| Crystal | Space group | System | Theory | Charge-state transition level (0/+1) referenced to the VBM [eV] | Charge-state transition level (0/+1) under the CBM [eV] |
|---|---|---|---|---|---|
| MgSe2O5 | No. 60 | H_i defect | r²SCAN with HSE06 band edges | 2.29 | 2.10 |